Cs3Pr2PmS6 (C2/m), Pr on Cs's site, site 2a at 0 0 0 | r2SCAN+rVV10 with HSE06 band edges (remark: further charges may be stable) | emission FWHM at 300 K for hole capture in charge state +1: 0.39 eV